* BaYAgSe$_2$S (Cmcm): r2SCAN+rVV10 and r2SCAN mean polar LO phonon energy 26 meV